Simulation summary

Crystal & Theory & Remark & Vibrational contribution to the entropy at room temperature [k_B per atom] & Zero-point energy (ZPE) [meV/atom] \\
\hline
melt-quenched amorphous Sb$_{21}$Ag$_{15}$Te$_{56}$Se$_{8}$ & r2SCAN+rVV10 & a learned potential made the glass & 6.07 & 16.8 \\
melt-quenched amorphous 29.7La$_{2}$O$_{3}$–26.6Nb$_{2}$O$_{5}$–43.8HfO$_{2}$ (mol%) & r2SCAN+rVV10 & a learned potential made the glass & 2.65 & 63.5 \\
a-Fe$_{84}$Sn$_{16}$ & r²SCAN & a learned potential made the glass; some cells are partly ordered & 3.88 & 33.2 \\
melt-quenched amorphous Si$_{31}$Ge$_{20}$Te$_{49}$ & r2SCAN+rVV10 & a learned potential made the glass & 4.67 & 32.3 \\
amorphous Al60Y40 oxide & r2SCAN+rVV10 & a learned potential made the glass & 2.01 & 78.5 \\
melt-quenched amorphous 82.3SiO$_{2}$–13.5MgO–4.2Al$_{2}$O$_{3}$ (mol%) & r2SCAN+rVV10 & a learned potential made the glass & 1.71 & 101 \\
melt-quenched amorphous 73.4ZrO$_{2}$–26.6Al$_{2}$O$_{3}$ (mol%) & r2SCAN+rVV10 & a learned potential made the glass & 2.00 & 76.8 \\
melt-quenched amorphous 55HfO$_{2}$–29ZrO$_{2}$–16SiO$_{2}$ (mol%) & r2SCAN+rVV10 & a learned potential made the glass & 2.26 & 73.6 \\
amorphous In64Si20Zn16 oxide & r2SCAN+rVV10 & a learned potential made the glass & 2.49 & 69.9 \\
melt-quenched amorphous 41.8Al$_{2}$O$_{3}$–58.2SiO$_{2}$ (mol%) & r2SCAN+rVV10 & a learned potential made the glass & 1.65 & 97.0 \\
a-Fe$_{71}$Ta$_{20}$C$_{9}$ & r²SCAN & a learned potential made the glass & 3.60 & 38.9 \\
a-B$_{32}$Ti$_{30}$Ta$_{23}$W$_{15}$ & r²SCAN & a learned potential made the glass & 3.04 & 53.7 \\
melt-quenched amorphous 81ZrO$_{2}$–19BaO (mol%) & r2SCAN+rVV10 & a learned potential made the glass & 2.51 & 63.8 \\
amorphous Zr32Ta27Al26Hf15 oxide & r2SCAN+rVV10 & a learned potential made the glass & 2.19 & 74.6 \\
a-Fe$_{83}$B$_{12}$P$_{5}$ & r²SCAN & a learned potential made the glass & 3.21 & 44.8 \\
melt-quenched amorphous Ge$_{6}$Te$_{60}$Se$_{34}$ & r2SCAN+rVV10 & a learned potential made the glass & 5.83 & 19.7 \\
melt-quenched amorphous 26.6B$_{2}$O$_{3}$–50.6ZnO–22.8SiO$_{2}$ (mol%) & r2SCAN+rVV10 & a learned potential made the glass & 1.96 & 100 \\
melt-quenched amorphous 57.1ZrO$_{2}$–14.3Bi$_{2}$O$_{3}$–28.6WO$_{3}$ (mol%) & r2SCAN+rVV10 & a learned potential made the glass & 2.65 & 66.2 \\
amorphous Al42Y32Hf26 oxynitride with 35% N & r2SCAN+rVV10 & a learned potential made the glass & 2.18 & 74.5 \\
amorphous Hf65Sc35 oxynitride with 50% N & r2SCAN+rVV10 & a learned potential made the glass & 2.38 & 68.1 \\
melt-quenched amorphous Ge$_{26}$Si$_{18}$Se$_{37}$Te$_{19}$ & r2SCAN+rVV10 & a learned potential made the glass & 4.64 & 31.6 \\
melt-quenched amorphous Si$_{88}$H$_{12}$ (density 2.258 g/cm³) & r2SCAN+rVV10 & a learned potential made the glass & 2.29 & 76.5 \\
melt-quenched amorphous 57In$_{2}$O$_{3}$–29.9Ga$_{2}$O$_{3}$–13.1ZnO (mol%) & r2SCAN+rVV10 & a learned potential made the glass & 2.61 & 63.2 \\
melt-quenched amorphous 47HfO$_{2}$–31SiO$_{2}$–22ZrO$_{2}$ (mol%) & r2SCAN+rVV10 & a learned potential made the glass & 2.16 & 79.0 \\